According to DFT (r2SCAN), the lanthanum palladium gold arsenide La₂Pd₃AuAs₄ (space group P4̄m2) has a resistivity–mean free path product along the worst axis of 39.7 ×10⁻¹⁶ Ω m².
At the hybrid DFT (HSE06) level, amorphous germanium-sulfur (37 at.% Ge and 63 at.% S) (remark: a learned potential made the glass) shows a calculated band gap excluding tail states of 2.773 eV.
According to r²SCAN+rVV10 with HSE06 band edges, MgF₂(110) covered by OsAl₂(001) has a valence band discontinuity ΔEv (positive if higher in OsAl₂) of 6.97 eV and a conduction band discontinuity ΔEc (positive if higher in OsAl₂) of -1.63 eV.
At the DFT (r2SCAN) level, the (11-1) surface of Fe3Ni3B2 (space group P21) shows a surface formation energy of 2.48 J/m².
According to r²SCAN+rVV10, intermetallic Ba₁₂Pt₅Au (space group C2/m) has a cell volume per atom of 45.1 Å3/atom.
According to r²SCAN+rVV10, the cesium cerium plutonium sulfide Cs₂Ce₂PuS₆ (space group C2/m) has a charge-current spin polarization Pj of 100 %.
At the DFT (LDA) level, intermetallic Ti₃WAl₄ (space group C2) shows a calculated bandgap energy of 0.00 eV.
According to mBEEF, PbSi₄C (space group Imm2) has a cell volume per atom of 19.0 Å3/atom.
According to r²SCAN with HSE06 band edges, F on O's site in Bi2MgO4 (space group C2/m) (site 4i at 0.38 0 0.55) has a N_unpaired (q = +1) of 0.00, a N_unpaired (q = 0) of 1 and a N_unpaired (q = -1) of 0.00.
According to DFT (r2SCAN), intermetallic Sc₂ZrZn (space group P4mm) has a Sc 3d electron count per atom (filled states) of 1.9, a centre of gravity of the occupied Sc 3d states with respect to the Fermi energy of -0.93 eV, a Zr 4d electron count per atom (filled states) of 3.4, a centre of gravity of the occupied Zr 4d states with respect to the Fermi energy of -1.20 eV, a Zn 3d electron count per atom (filled states) of 9.9 and a centre of gravity of the occupied Zn 3d states with respect to the Fermi energy of -7.17 eV.
At the DFT (r2SCAN) level, intermetallic Nb₁₂ZnSn₃ (space group Pmmm) shows a ratio of absorption cross-section to particle volume for a small sphere suspended in water at wavelengths of 400 to 700 nm of 12 μm²/μm³ and a ratio of absorption cross-section to particle volume for a small sphere suspended in water at wavelengths of 700 to 1350 nm of 4.3 μm²/μm³.
At the r²SCAN with spin–orbit coupling level, ScBaBSe₄ (space group P2₁/m) shows a spin-splitting energy ΔE (VB) of 0.00 meV, a k-linear spin-splitting coefficient of the valence band of 0.00 eV Å, a conduction-band spin splitting Δc of 0.00 meV and a spin-splitting coefficient αCB of 0.00 eV Å.
At the r²SCAN+rVV10 level, P63/mmc Hf2S(10-12) on P2/c MgWO4(11-1) shows a shortest nearest-neighbour distance across the interface of 1.99 Å and an interfacial dipole of -0.38 eV.
According to r²SCAN+rVV10, C₁₄H₃₄N₁₂O₁₂S₄ (space group P1̄) has an effective mass of holes in a direction inclined at 6° to [101̄] of 8.2 mₑ, an effective hole mass at 11 degrees from the direction perpendicular to the a–c plane of 21 mₑ and an effective mass of holes in a direction inclined at 22° to [101] of 34 mₑ.
At the r²SCAN+rVV10 level, MnTeSe4 (space group C2/m) (at 600 K) (remark: metallic, and in good metals electrons carry most of the heat; the lattice part leaves out scattering by electrons, so may be too high) shows a lattice thermal conductivity along the a axis of 1.1 W/(m·K), a κL along b of 3.8 W/(m·K) and a lattice thermal conductivity along the c axis of 3.2 W/(m·K).
At the DFT (r2SCAN) level, intermetallic Y₃Cu₂Zn₇ (space group R3̄m) shows a DOS at the Fermi level of 0.54 per eV per atom.